Calculated properties

We ran r²SCAN+rVV10 on a-Te79Se16Ge5 (remark: a learned potential made the glass) and found that its harmonic heat capacity (100 K) is 0.177 J/(g K), its harmonic heat capacity (150 K) is 0.194 J/(g K), its harmonic heat capacity (200 K) is 0.202 J/(g K), its harmonic heat capacity (250 K) is 0.206 J/(g K), its harmonic heat capacity (300 K) is 0.208 J/(g K) and its harmonic heat capacity (400 K) is 0.210 J/(g K).

We ran r²SCAN+rVV10 on Ba2CeS4 (space group Pbam) and found that its mean Bader charge (Ba) is 1.47 e, its mean Bader charge (Ce) is 1.99 e and its mean Bader charge (S) is -1.23 e.